DFT results

La₃Pd₃Ge (lanthanum palladium germanide) in Imm2, orthorhombic, (010) facet, 8.6 Å film
functional: r2SCAN meta-GGA
average distance from each atom to its closest neighbor: 2.760 Å
film thickness measured between the outermost atomic centers: 6.909 Å
smallest interatomic separation: 2.506 Å

trizinc divanadate (Zn₃V₂O₈) in R3̄m, rhombohedral, +2% biaxial strain in the (0001) plane, other dimensions held
functional: HSE06 hybrid DFT
average distance from each atom to its closest neighbor: 1.793 Å
shortest Zn–neighbor distance in the first coordination shell: 2.051 Å
longest center-to-vertex distance in the Zn coordination polyhedron: 2.207 Å

intermetallic Fe₃Pt₂Pd in P4/mmm, tetragonal, spins 120° spiral
functional: DFT (PBEsol)
average distance from each atom to its closest neighbor: 2.652 Å

BaAlSiF in P4/nmm, (100) surface, 16.8 Å film
functional: r2SCAN meta-GGA
average distance from each atom to its closest neighbor: 2.545 Å
film thickness measured between the outermost atomic centers: 15.04 Å
smallest interatomic separation: 2.430 Å

stannite-type HgCu₂GeS₄, -3% biaxial strain in the (110) plane, other dimensions held
functional: HSE06 hybrid DFT
average distance from each atom to its closest neighbor: 2.264 Å
shortest Hg–neighbor distance in the first coordination shell: 2.512 Å
longest center-to-vertex distance in the Hg coordination polyhedron: 2.520 Å

KHBr₂ in R3̄m, rhombohedral, -3.6% uniaxial strain along [1-100], other dimensions held
functional: HSE06 hybrid DFT
average distance from each atom to its closest neighbor: 2.094 Å
shortest Br–neighbor distance in the first coordination shell: 1.691 Å
longest center-to-vertex distance in the Br coordination polyhedron: 1.691 Å

(100) BiCaO₂I surface in I4mm, tetragonal, 6.0 Å film
functional: HSE06 hybrid DFT
average distance from each atom to its closest neighbor: 2.398 Å
film thickness measured between the outermost atomic centers: 4.315 Å
smallest interatomic separation: 2.072 Å

Ru₂Si (ruthenium silicide) in I4/mmm, tetragonal, on the lattice of Pt2Si
functional: DFT (PBEsol)
average distance from each atom to its closest neighbor: 2.463 Å
mean Ru-site bond distance (CN = 10): 2.691 Å

(110) intermetallic WCr₄ surface in I4/m, tetragonal, 4.6 Å film
functional: r2SCAN meta-GGA
remark: doubtful
average distance from each atom to its closest neighbor: 2.282 Å
smallest interatomic separation: 2.227 Å

Cs2LiSb in Cmcm, (010) surface, 17.5 Å film
functional: HSE06 hybrid DFT
average distance from each atom to its closest neighbor: 3.174 Å
film thickness measured between the outermost atomic centers: 16.77 Å
smallest interatomic separation: 2.567 Å

(110) intermetallic TaCo surface in Cmcm, orthorhombic, 8.5 Å film
functional: r2SCAN meta-GGA
average distance from each atom to its closest neighbor: 2.483 Å
film thickness measured between the outermost atomic centers: 6.972 Å
smallest interatomic separation: 2.381 Å

intermetallic PrPtPdAl in P6₃mc, hexagonal, on the lattice of PrPtPdIn
functional: DFT (PBEsol)
average distance from each atom to its closest neighbor: 2.772 Å
mean Al-site bond distance (CN = 6): 2.731 Å

TiNiSi in Pnma, on the lattice of TiPtSi
functional: DFT (PBEsol)
average distance from each atom to its closest neighbor: 2.476 Å
mean Ni-site bond distance (CN = 12): 2.719 Å

intermetallic La₆TiNbBi₁₀ in P3̄1m, trigonal, +1% biaxial strain in the (0001) plane, other dimensions held
functional: r2SCAN meta-GGA
average distance from each atom to its closest neighbor: 3.143 Å
shortest Bi–neighbor distance in the first coordination shell: 2.970 Å
longest center-to-vertex distance in the Bi coordination polyhedron: 3.672 Å

LaCoBN in P4/nmm, (100) surface, 12.9 Å film
functional: r2SCAN meta-GGA
average distance from each atom to its closest neighbor: 1.878 Å
film thickness measured between the outermost atomic centers: 11.12 Å
smallest interatomic separation: 1.396 Å

(110) intermetallic WRu₂Al surface in Fm3̄m, cubic, 6.4 Å film
functional: r2SCAN meta-GGA
average distance from each atom to its closest neighbor: 2.576 Å
film thickness measured between the outermost atomic centers: 4.737 Å
smallest interatomic separation: 2.546 Å

Rb2VCl3F in Immm, +2.4% uniaxial strain along [001], other dimensions held
functional: HSE06 hybrid DFT
remark: not the ground state
average distance from each atom to its closest neighbor: 2.629 Å
shortest F–neighbor distance in the first coordination shell: 2.114 Å
longest center-to-vertex distance in the F coordination polyhedron: 2.114 Å

Rb2KOCl in Cmcm, (110) surface, 7.9 Å film
functional: HSE06 hybrid DFT
average distance from each atom to its closest neighbor: 2.703 Å
film thickness measured between the outermost atomic centers: 6.609 Å
smallest interatomic separation: 2.524 Å

intermetallic YTi₂Rh₃ in P4/mmm, tetragonal, on the lattice of YHf2Rh3
functional: r2SCAN meta-GGA
average distance from each atom to its closest neighbor: 2.768 Å
mean Ti-site bond distance (CN = 8): 2.725 Å

bismuth thiochloride (BiSCl) in Pnma, orthorhombic, on the lattice of BiSBr
functional: r²SCAN+D3(BJ)
average distance from each atom to its closest neighbor: 2.694 Å
mean Cl-site bond distance (CN = 2): 2.885 Å

PbNb2O6 in Pmma, on the lattice of BaNb2O6
functional: r2SCAN meta-GGA
average distance from each atom to its closest neighbor: 2.019 Å

GeC in P-6m2, -3% biaxial strain in the (0001) plane, other dimensions held
functional: r2SCAN meta-GGA
average distance from each atom to its closest neighbor: 1.852 Å
shortest C–neighbor distance in the first coordination shell: 1.595 Å
longest center-to-vertex distance in the C coordination polyhedron: 1.958 Å

ZnGeP2 in P-4m2, +3% biaxial strain in the (001) plane, other dimensions held
functional: r2SCAN meta-GGA
average distance from each atom to its closest neighbor: 2.385 Å
shortest P–neighbor distance in the first coordination shell: 2.380 Å
longest center-to-vertex distance in the P coordination polyhedron: 2.402 Å

MoPt2Ge3 in Pmc21, (010) surface, 9.3 Å film
functional: r2SCAN meta-GGA
average distance from each atom to its closest neighbor: 2.507 Å
film thickness measured between the outermost atomic centers: 8.103 Å
smallest interatomic separation: 2.467 Å